- InRbP2Se7 (C2): r2SCAN+rVV10 energy above the hull (EAH) 30 meV/atom, cohesive energy E_c 3.16 eV atom⁻¹, volumetric mass density 4.19 g cm⁻³